According to DD-r2SCANH, antifluorite potassium oxide has a computed band gap of 4.68 eV.